Simulation summary

According to RPA+ on HSE06's orbitals, V_P-mediated As_P diffusion in InP (-1 charge state) (remark: The program warned of gap_may_close; this method missed its lab check) has a migration energy for three-dimensional diffusion of 2.11 eV.